Computed values

We ran G0W0@r2SCAN on CdC$_4$N$_2$H$_{14}$Br$_4$ (P2$_1$/c) and found that its calculated band gap by G0W0 is 5.04 eV.